Task: estimate the r2SCAN+U result for Li7GaCr6O14 (space group R-3).
Answer: volume of the unit cell (hexagonal axes, Z = 3) 735.0 Å³

Task: estimate the HSE result for Cu8Ti15TaO40 (space group P1).
Answer: volume of the unit cell (64 atoms) 683.5 Å³

Task: estimate the PET-OMat-S (machine-learned potential) result for MgZnLa2In2 (space group Cmcm).
Answer: volume of the unit cell (24 atoms) 671.9 Å³

Task: estimate the r²SCAN result for Sc2Ir3Al (space group Cmmm).
Answer: volume of the unit cell (Z = 2) 185.6 Å³ and volume per atom 15.47 Å³